DFT results

With DFT-LDA, we obtain for OsRu3B8 (Amm2) a volume of the unit cell (Z = 2) of 209.5 Å³.